At the a photovoltaic cell's simulation (drift-diffusion, with HSE06's gap and AMSET on r2SCAN's bands) level, TeBrCl in P21/c (light: 520, lifetime: 1, gap: HSE06, bands: semilocal) shows a laser power converter efficiency at a wavelength of 520 nm of 39.6 %, an open-circuit voltage under 520 nm laser illumination of 1.16 V, a J_sc/P_in (520 nm laser) of 411 mA/W and a PV cell fill factor under monochromatic laser light at 520 nm of 83 %.